Simulation summary

At the DFT (r2SCAN) level, AgSnO(PO₄) in C2/c shows an elastic tensor component C44 of 3.4 GPa, an elastic tensor component C55 of 76.3 GPa, an elastic tensor component C66 of 36.6 GPa, an elastic tensor component C15 of 24.0 GPa, an elastic tensor component C25 of -0.9 GPa and an elastic tensor component C35 of -28.7 GPa.